At the r2SCAN+U level, molybdenum(VI) oxide (P6_3cm) shows a volume of the unit cell (24 atoms) of 366.5 Å³.